Calculated properties

With r2SCAN+rVV10, we obtain for Cu3CdTi4O12 [Im-3, #204] a volume of the conventional unit cell (Z = 2) of 399.6 Å³. With PBE, we obtain for BeAl2SeS3 [Imm2, #44] a unit cell volume (28 atoms) of 488.6 Å³.